ThCd3P2Se2 [R3m] / r2SCAN+rVV10 / volume of the unit cell (hexagonal axes, 24 atoms) 651.1 Å³
NiS3 [P4/nmm] / DFT-PBE / volume of the conventional unit cell (Z = 4) 497.8 Å³ / volume per atom 31.11 Å³